{"compound": "Al₂VZn", "space_group": "P4/mmm, #123", "method": "DFT (r2SCAN)", "energy above hull [meV/atom]": 45, "cohesive energy [eV/atom]": 3.55, "states at Fermi level [per eV per atom]": 0.34, "unenhanced Sommerfeld coefficient [mJ/(mol K²)]": 3.20, "density [g/cm³]": 4.90}
{"compound": "I-Cu2WS4", "space_group": "I-42m", "method": "r2SCAN+rVV10", "isochoric heat capacity (50 K) [J/(mol K)]": 43.4, "isochoric heat capacity (100 K) [J/(mol K)]": 88.9, "isochoric heat capacity (200 K) [J/(mol K)]": 137.2, "isochoric heat capacity (298 K) [J/(mol K)]": 154.7, "isochoric heat capacity (600 K) [J/(mol K)]": 169.4, "isochoric heat capacity (1000 K) [J/(mol K)]": 172.9}
{"compound": "RuWCN", "space_group": "Amm2", "method": "PBEsol+DMFT", "electronic heat capacity coefficient γ [mJ/(mol K²)]": 4.184}
{"compound": "Cu₆Sn₅ with 6 of 12 Cu atoms replaced by Ag", "method": "DFT (r2SCAN)", "volume change on forming from the elements [%]": -1.71, "heat of formation [eV/atom]": 0.00785, "energy above competing phases [eV/atom]": 0.041}
{"compound": "monoclinic ferric niobate (FeNbO4)", "space_group": "P2/c, #13", "method": "r2SCAN+U", "isochoric heat capacity (50 K) [J/(mol K)]": 10.8, "isochoric heat capacity (100 K) [J/(mol K)]": 39.6, "isochoric heat capacity (200 K) [J/(mol K)]": 87.6, "isochoric heat capacity (298 K) [J/(mol K)]": 112.8, "isochoric heat capacity (600 K) [J/(mol K)]": 138.0, "isochoric heat capacity (1000 K) [J/(mol K)]": 145.2}
{"compound": "CuMgRh₂Sc₄", "space_group": "R3̄m, #166", "method": "DFT (r2SCAN)", "energy above hull [meV/atom]": 49, "cohesive energy [eV/atom]": 4.64, "states at Fermi level [per eV per atom]": 0.69, "unenhanced Sommerfeld coefficient [mJ/(mol K²)]": 12.96, "density [g/cm³]": 5.51}
{"compound": "Ir₂Mg₂RhZn₅", "space_group": "P4/mbm, #127", "method": "DFT (r2SCAN)", "energy above hull [meV/atom]": 78, "cohesive energy [eV/atom]": 3.36, "states at Fermi level [per eV per atom]": 0.34, "unenhanced Sommerfeld coefficient [mJ/(mol K²)]": 8.1, "density [g/cm³]": 9.30, "formation energy with spin-orbit coupling [eV/atom]": -0.302}
{"compound": "AuGa₆Sr", "space_group": "P4/mmm, #123", "method": "DFT (r2SCAN)", "energy above hull [meV/atom]": 0.0, "cohesive energy [eV/atom]": 3.17, "states at Fermi level [per eV per atom]": 0.29, "unenhanced Sommerfeld coefficient [mJ/(mol K²)]": 5.44, "density [g/cm³]": 7.24, "formation energy with spin-orbit coupling [eV/atom]": -0.400}
{"compound": "Co₂MoRu₃", "space_group": "P6̄m2, #187", "method": "PBEsol+DMFT", "electronic heat capacity coefficient γ [mJ/(mol K²)]": 39.624}
{"compound": "Ni₈Rh", "space_group": "I4/mmm, #139", "method": "DFT (r2SCAN)", "energy above hull [meV/atom]": 6, "cohesive energy [eV/atom]": 4.74, "states at Fermi level [per eV per atom]": 1.07, "unenhanced Sommerfeld coefficient [mJ/(mol K²)]": 22.68, "density [g/cm³]": 9.63}
{"compound": "Rh₃V₂Zn", "space_group": "P4/mmm, #123", "method": "DFT (r2SCAN)", "energy above hull [meV/atom]": 26, "cohesive energy [eV/atom]": 4.98, "states at Fermi level [per eV per atom]": 0.62, "unenhanced Sommerfeld coefficient [mJ/(mol K²)]": 8.76, "density [g/cm³]": 9.75}
{"compound": "ordered YSc₀.₅In₀.₅N₂", "space_group": "Pmmm, #47", "method": "DFT-PBEsol", "lowest optical phonon at the zone centre (negative if imaginary) [cm⁻¹]": 75.63, "mean linear thermal expansion coefficient at 300 K [10⁻⁶/K]": 10.83, "mean Grüneisen parameter at 300 K": 2.203, "heat capacity at constant pressure at 300 K [J/(mol K)]": 84.44, "entropy at 298.15 K [J/(mol K)]": 88.20}
{"compound": "CaPt₂Zn₃", "space_group": "P6/mmm, #191", "method": "DFT (r2SCAN)", "energy above hull [meV/atom]": 24, "cohesive energy [eV/atom]": 3.68, "states at Fermi level [per eV per atom]": 0.33, "unenhanced Sommerfeld coefficient [mJ/(mol K²)]": 4.68, "density [g/cm³]": 9.99, "formation energy with spin-orbit coupling [eV/atom]": -0.682}
{"compound": "C₃Hf₂NV₂", "space_group": "R3̄m, #166", "method": "PBEsol+DMFT", "electronic heat capacity coefficient γ [mJ/(mol K²)]": 6.184}
{"compound": "AgLaNiSn₂", "space_group": "P4/nmm, #129", "method": "DFT (r2SCAN)", "energy above hull [meV/atom]": 0.0, "cohesive energy [eV/atom]": 4.17, "states at Fermi level [per eV per atom]": 0.38, "unenhanced Sommerfeld coefficient [mJ/(mol K²)]": 4.50, "density [g/cm³]": 8.15, "formation energy with spin-orbit coupling [eV/atom]": -0.577}
{"compound": "As₃La₂Rh₆", "space_group": "P6̄2m, #189", "method": "DFT (r2SCAN)", "energy above hull [meV/atom]": 70, "cohesive energy [eV/atom]": 5.28, "states at Fermi level [per eV per atom]": 0.62, "unenhanced Sommerfeld coefficient [mJ/(mol K²)]": 16.2, "density [g/cm³]": 9.34}